Simulation summary

DFT (PBEsol) run on K (space group Im3̄m) finished: elastic stiffness c44 = 2.83 GPa, Poisson's ratio from the Hill-averaged bulk and shear moduli = 0.345; vs experiment: C44 1.88 GPa (cubic, single crystal, 295 K), Poisson's ratio 0.35 (bcc, 298 K, annealed)
DFT (PBEsol) run on CaTl₃ (space group Pm3̄m) finished: elastic stiffness c44 = 20.92 GPa, Poisson's ratio from the Hill-averaged bulk and shear moduli = 0.323, longitudinal wave velocity of the polycrystalline aggregate = 2.449 km/s, polycrystalline transverse sound velocity = 1.253 km/s, Debye temperature from elastic constants = 139.3 K
PET-OMAD-S (machine-learned potential) run on In3GaP4 (space group P-4m2) finished: elastic stiffness c44 = 44.26 GPa, Poisson's ratio from the Hill-averaged bulk and shear moduli = 0.292, Vickers hardness (empirical model) = 5.014 GPa, longitudinal wave velocity of the polycrystalline aggregate = 4.927 km/s, polycrystalline transverse sound velocity = 2.672 km/s, Debye temperature from elastic constants = 307.7 K
PET-OMAD-S (machine-learned potential) run on 2H-CuScO₂ (space group P6₃/mmc) finished: elastic stiffness c44 = 5.79 GPa, Poisson's ratio from the Hill-averaged bulk and shear moduli = 0.400, longitudinal wave velocity of the polycrystalline aggregate = 6.284 km/s, polycrystalline transverse sound velocity = 2.561 km/s, Debye temperature from elastic constants = 371.4 K
PET-OMAD-S (machine-learned potential) run on TlSe-type TlInTe2 (space group I4/mcm) finished: elastic stiffness c44 = 13.47 GPa, Poisson's ratio from the Hill-averaged bulk and shear moduli = 0.269, longitudinal wave velocity of the polycrystalline aggregate = 2.327 km/s, polycrystalline transverse sound velocity = 1.307 km/s, Debye temperature from elastic constants = 137.1 K; vs experiment: Debye temperature 148 K (TlSe type)
DFT (PBEsol) run on rock-salt ZnO finished: elastic stiffness c44 = 83.08 GPa, Poisson's ratio from the Hill-averaged bulk and shear moduli = 0.335, longitudinal wave velocity of the polycrystalline aggregate = 6.354 km/s, polycrystalline transverse sound velocity = 3.163 km/s, Debye temperature from elastic constants = 494.4 K; vs experiment: ZnO (P63mc): Poisson's ratio 0.358 (single crystal), transverse speed of sound 2945 m/s (single crystal, thickness shear mode); ZnO (wurtzite, P63mc): Debye temperature 416 K (calorimetric, low-temperature limit); ZnO (zincite, P63mc): longitudinal speed of sound 6.4 km/s
DFT (PBEsol) run on HfSiC₂ (space group P4̄m2) finished: elastic stiffness c44 = 17.94 GPa, Poisson's ratio from the Hill-averaged bulk and shear moduli = 0.401, longitudinal wave velocity of the polycrystalline aggregate = 5.527 km/s, polycrystalline transverse sound velocity = 2.245 km/s, Debye temperature from elastic constants = 322.4 K
DFT (PBEsol) run on NaI (space group Fm3̄m), at 2 GPa finished: elastic stiffness c44 = 7.38 GPa, Poisson's ratio from the Hill-averaged bulk and shear moduli = 0.304, longitudinal wave velocity of the polycrystalline aggregate = 3.200 km/s, polycrystalline transverse sound velocity = 1.699 km/s, Debye temperature from elastic constants = 182.3 K; vs experiment: NaI (Fm-3m) at ambient pressure: C44 7.37 GPa (single crystal, 293 K, ultrasonic), Poisson's ratio 0.28, longitudinal speed of sound 2.72 km/s (298 K), Debye temperature 163 K (from elastic constants); NaI (NaCl structure, Fm-3m) at ambient pressure: transverse speed of sound 1.518 km/s (polycrystal, derived from elastic constants and density, VRH average)
PET-OMAD-S (machine-learned potential) run on palladinite (PdO), at 15 GPa finished: elastic stiffness c44 = 22.22 GPa, Poisson's ratio from the Hill-averaged bulk and shear moduli = 0.440, longitudinal wave velocity of the polycrystalline aggregate = 5.512 km/s, polycrystalline transverse sound velocity = 1.799 km/s, Debye temperature from elastic constants = 271.4 K
DFT (PBE) run on β-La finished: elastic stiffness c44 = 19.71 GPa, Poisson's ratio from the Hill-averaged bulk and shear moduli = 0.252, longitudinal wave velocity of the polycrystalline aggregate = 2.678 km/s, polycrystalline transverse sound velocity = 1.543 km/s, Debye temperature from elastic constants = 153.3 K; vs experiment: C44 18 GPa (fcc, single crystal, 298 K, metastable fcc phase), Poisson's ratio 0.28 (fcc, polycrystal, derived from measured elastic moduli), Debye temperature 140 K (β, calorimetric); La (α, P63/mmc): longitudinal speed of sound 2770 m/s, transverse speed of sound 1540 m/s, or 1.54 km/s
DFT (PBE) run on Li (space group Im-3m), at 2 GPa finished: elastic stiffness c44 = 12.20 GPa, Poisson's ratio from the Hill-averaged bulk and shear moduli = 0.396; vs experiment: Li (bcc, Im-3m) at ambient pressure: C44 10.8 GPa (78 K), Poisson's ratio 0.36 (polycrystal, derived from measured elastic moduli)
PET-OMAD-S (machine-learned potential) run on TlYS₂ (space group R3̄m) finished: elastic stiffness c44 = 28.26 GPa, Poisson's ratio from the Hill-averaged bulk and shear moduli = 0.267, longitudinal wave velocity of the polycrystalline aggregate = 3.830 km/s, polycrystalline transverse sound velocity = 2.161 km/s, Debye temperature from elastic constants = 244.6 K